| Compound | Functional | Remark | Result |
|---|---|---|---|
| Fm-3m Cu(111) on P63/mmc Ti3SiC2(0001) | r2SCAN+rVV10 | - | work of separation 4.13 J/m²; shortest distance across 2.44 Å; contact potential 0.06 eV |
| NbC(100)/NbSb₂(201̄) interface | r2SCAN+rVV10 | - | work of separation 1.16 J/m²; shortest distance across 2.05 Å; contact potential -1.04 eV |
| P63/mmc MnSb(10-10) on Pa-3 CuS2(110) | r2SCAN+rVV10 | - | work of separation 1.78 J/m²; shortest distance across 2.24 Å; contact potential -0.790 eV |
| Be(0001) on LaScO3(100) (orthorhombic perovskite structure) | r2SCAN+rVV10 | this method failed its lab check | work of separation 1.43 J/m²; work of adhesion (at most twice the metal's surface energy) 1.43 J/m²; contact angle 107 degrees |
| PdCoO₂(0001)/ferroelectric orthorhombic HfO₂(210) interface | r2SCAN+rVV10 | this method failed a lab check: work of separation | work of separation 2.27 J/m² |
| Pm-3m CuAu3(111) on Pm-3m YPt3(111) | r2SCAN+rVV10 | - | work of separation 3.28 J/m²; shortest distance across 2.73 Å; contact potential 0.67 eV |